r²SCAN, for its lowest face gives Si2Se (Cmcm) an E_surf of 0.04 J m⁻² and an ionization potential of the surface of 4.86 eV. r²SCAN+rVV10, for its lowest face gives AgIn2SbTe2 (I-4m2, No. 119) an E_surf of 0.30 J m⁻² and an ionization potential of the surface of 5.06 eV.